Formula; Symmetry; System; Theory; Remark; Work function [eV]
Fe8Ga2Sn; C2/m; (201) surface; r²SCAN; -; 4.51
Hf3TiSi4; Pm; (001) surface, ending in Hf over Si; r²SCAN; -; 2.77
hexagonal FeGe; -; (202̄1) surface; r²SCAN; -; 4.52
Ge₅Si₄C; No. 160; (112̄0) surface, 5.7 Å thick film; HISS; -; 4.77
CoPd7; I4/mmm; (101) surface, ending in Pd over Co; r²SCAN; -; 4.68
Sn₂Co₂Th; No. 129; (001) surface, Th-terminated, with Sn beneath; r²SCAN; -; 2.50
AlAuPt₂; No. 123; (100) surface, terminated by a half layer of Pt, with AuAl beneath; r²SCAN; -; 4.77
Ti2FeSi2; C2/m; (001) surface, ending in Ti over Si; r²SCAN; -; 3.87
Ru₂B₃; No. 194; (101̄0) surface, Ru₂B₃-terminated, with Ru₂B₃ beneath; r²SCAN; -; 5.02
sigma-phase AlTa₂; -; (100) surface; r²SCAN; -; 4.49
NiRu₃Mo₂; No. 187; (112̄0) surface, 4.1 Å thick film; PBEsol; -; 4.24
Co₅MoTi₆; No. 71; (100) surface; r²SCAN; -; 4.33
Mn4As3; C2/m; (100) surface, ending in half a plane of Mn over As; r²SCAN; -; 4.40
Th₄SiBi₃; No. 13; (101̄) surface; r2SCAN+rVV10; -; 3.54
Al₂Cu₂CaLi; No. 65; (201) surface; PBEsol; -; 3.71
ScAg3Hg2; P21/m; (010) surface; r²SCAN; -; 4.28
SnIrCa; No. 189; (101̄0) surface, 18.6 Å thick film; MS0; -; 2.94
AlTa₅Sb₂; No. 140; (100) surface; r2SCAN+rVV10; -; 4.27
ZnNb₃; No. 223; (211) surface; r²SCAN; -; 3.85
AgPd; No. 166; (101̄4) surface; r²SCAN; -; 4.81
Cu₃Ni; No. 221; (221) surface, ISPIN = 1; r²SCAN; -; 4.64
Ga₂InMg₂; No. 127; (100) surface, In-terminated, with Ga beneath; r²SCAN; -; 4.11
IrTcTi₂; No. 225; (311) surface; r2SCAN+rVV10; -; 3.78
CuNaF₃; No. 62; (100) surface, 8.3 Å thick film; LDA; doubtful; 6.43
Ti₅Sb; No. 65; (010) surface, 19.5 Å thick film; LDA; -; 3.96
HoSe₂; No. 129; (111) surface; r2SCAN+rVV10; -; 4.74
ScYB₄; No. 191; (0001) surface; r²SCAN; -; 3.22
TiWHf₂C₄; No. 160; (112̄0) surface, 7.9 Å thick film; HSE06; -; 3.75
Ca2Pt4Ge3Si; P-4m2; (112) surface, ending in PtGe over Ca2Pt2GeSi; r²SCAN; -; 4.12
Ga₂InPd₇; No. 139; (118) surface; r2SCAN+rVV10; -; 4.71